Compound & Space group & Method & Remark & Result \\
\hline
trigonal Cs$_2$PtC$_2$ & P$\bar{3}$m1 & DFT-PBE & - & unit cell volume (Z = 1) 150.8 Å³ \\
monoclinic Sr$_3$Zn$_4$Si$_2$ & C2/m & DFT-r2SCAN & - & unit cell volume (18 atoms) 435.5 Å³ \\
orthorhombic MgScInAl & Pmmm & r2SCAN+D3(BJ)-ATM & - & conventional cell volume 79.50 Å³; number of atoms in the cell 4 \\
orthorhombic VMnIrRh & Pmmm & DFT-PBEsol & doubtful & volume of the unit cell (Z = 1) 51.67 Å³ \\
rhombohedral CoNiSi$_4$ & R$\bar{3}$m & DFT (LDA) & - & conventional cell volume (hexagonal axes, Z = 3) 221.9 Å³ \\
monoclinic In$_3$PTe$_3$ & Cm & DFT-r2SCAN & - & volume of the conventional unit cell 466.1 Å³; number of atoms in the cell 14; volume per atom 33.29 Å³ \\
La4PSe3 & Pm-3m & PET-OMAD-S (machine-learned potential) & - & unit cell volume (8 atoms) 217.6 Å³ \\
cubic Zn$_6$SnO$_8$ & Fm$\bar{3}$m & DFT-r2SCAN & - & cell volume V (60 atoms) 638.4 Å³ \\